DFT results

DFT-PBEsol predicts that CoNiGeSi in Pmc2$_{1}$ has a unit cell volume (8 atoms) of 97.98 Å³.
GFN1-xTB (tight binding) gives WMoS$_{4}$ in R3m (remark: doubtful: it relaxed to a cell whose proportions differ from the given one's by over 8%) a unit cell volume (hexagonal axes) of 308.7 Å³, a number of formula units Z of 3 and a volume per atom of 17.15 Å³.
DFT-r2SCAN predicts that La$_{4}$TiPS$_{2}$ in P2/m has a unit cell volume (Z = 1) of 223.8 Å³.
MACE-MPA-0 (machine-learned potential) gives Ti$_{5}$MoCo$_{4}$ in P4/mmm a unit cell volume (Z = 1) of 137.3 Å³.
PET-OMat-S (machine-learned potential) predicts that MgGeN$_{2}$ (magnesium germanium nitride) in I$\bar{4}$2d has a unit cell volume (16 atoms) of 193.3 Å³ and a volume per atom of 12.08 Å³.
DFT-r2SCAN predicts that Co$_{2}$Ni$_{7}$PtPd$_{2}$ in I4mm has a unit cell volume (Z = 2) of 283.7 Å³.
DFT-r2SCAN gives Co$_{4}$In in I4/m a unit cell volume (Z = 2) of 127.2 Å³ and a volume per atom of 12.72 Å³.
GAM gives YCu3AgZn2 in Fmm2 a unit cell volume of 469.4 Å³, a number of formula units Z of 4 and a volume per atom of 16.76 Å³.